First-principles data

At the HSE03 level, SnIn2Au2Sb (#160) shows a cell volume V (hexagonal axes) of 449.1 Å³ and a number of atoms in the cell of 18.

According to PBE+U, GaNiTl2F7 (#74) has a unit cell volume (44 atoms) of 691.7 Å³.

At the r2SCAN level, Zn17Gd2 (#194) shows a unit cell volume (Z = 2) of 591.3 Å³.

According to r2SCAN+U, Mn2BaSi2O7 (#15) has a volume of the conventional unit cell of 1330 Å³, a number of formula units Z of 8 and a volume per atom of 13.85 Å³.

At the r2SCAN level, ScAg2YO4 (#13) shows a cell volume V (Z = 10) of 1210 Å³.

According to PET-OMat-S (machine-learned potential), SbF3 (#194) has a unit-cell volume (Z = 2) of 100.4 Å³ and a volume per atom of 12.55 Å³.

At the PET-OMAD-S (machine-learned potential) level, AlP (#136) shows a unit cell volume of 171.3 Å³ and a number of formula units Z of 4.

At the EAM (force field) level, NiTi (P31m) (remark: doubtful) shows a volume of the unit cell (18 atoms) of 254.7 Å³.

At the PBE level, V2O5 (#65) shows a unit-cell volume of 163.2 Å³ and a number of formula units Z of 2.

According to rev-vdW-DF2, TaSeS (#156) has a volume of the unit cell (6 atoms) of 124.3 Å³.

At the r2SCAN level, SnSiS4 (I-4) shows a volume of the unit cell (12 atoms) of 306.0 Å³.

At the r2SCAN+rVV10 level, In2CuNaTe4 (#121) shows a unit cell volume (Z = 2) of 532.5 Å³.

At the PBE+U level, Ni2YEuB8 (#139) shows a conventional cell volume of 497.3 Å³, a number of atoms in the cell of 48 and a volume per atom of 10.36 Å³.

According to PBEsol, PdP2S6 (Pmna) has a unit cell volume (18 atoms) of 394.4 Å³.

At the PBE level, Th2BiO5 (#12) shows a unit cell volume (32 atoms) of 519.7 Å³ and a volume per atom of 16.24 Å³.

At the r2SCAN+SOC level, Cu3Ti3Ta (#183) shows a cell volume V (7 atoms) of 102.5 Å³.

At the PBE level, SmSiO2N (#123) shows a cell volume V (5 atoms) of 50.05 Å³ and a volume per atom of 10.01 Å³.

At the r2SCAN level, Ta3LaSr2O11 (#71) shows a unit cell volume (34 atoms) of 487.6 Å³ and a volume per atom of 14.34 Å³.

According to rev-vdW-DF2, Ni2YB2C (#139) has a conventional cell volume (12 atoms) of 129.1 Å³.

According to LDA, KBH4 (P42/nmc) has a volume of the conventional unit cell (12 atoms) of 128.4 Å³.

At the HSE06 level, Zn3MgSe4 (#121) shows a conventional cell volume of 383.0 Å³ and a number of formula units Z of 2.

According to PBEsol, Ru2B3 (#194) has a volume of the conventional unit cell of 92.44 Å³ and a number of atoms in the cell of 10.

According to PET-OMat-S (machine-learned potential), URuGa5 (P4/mmm) (remark: not the ground state) has a conventional cell volume (Z = 1) of 128.1 Å³.

At the optB88-vdW level, TiGe (P63/mmc) shows a volume of the conventional unit cell of 85.96 Å³ and a number of formula units Z of 2.

According to HSE06, Pt2Ru4WTa (#12) has a unit cell volume of 230.1 Å³ and a number of formula units Z of 2.

At the LDA level, Sn2SbAs3 (#71) shows a unit cell volume of 276.4 Å³ and a number of formula units Z of 2.

According to LDA, MgBa3Sb2O9 (#194) has a unit cell volume (Z = 2) of 410.7 Å³ and a volume per atom of 13.69 Å³.

At the PBEsol level, Ga6InP5As2 (#160) shows a unit cell volume (hexagonal axes) of 904.3 Å³ and a number of formula units Z of 3.

According to r2SCAN+D3(BJ), InLiI4O12 (#2) has a unit cell volume (Z = 1) of 268.4 Å³ and a volume per atom of 14.91 Å³.

At the PBE+D3(BJ) level, NbSSe (#164) shows a volume of the unit cell (6 atoms) of 119.3 Å³.

According to SevenNet-0+D3(BJ) (machine-learned potential), GeAlSbSe (#156) has a conventional cell volume (4 atoms) of 103.6 Å³ and a volume per atom of 25.90 Å³.

At the r2SCANh level, NdAsTe (#62) shows a conventional cell volume (Z = 4) of 328.1 Å³ and a volume per atom of 27.34 Å³.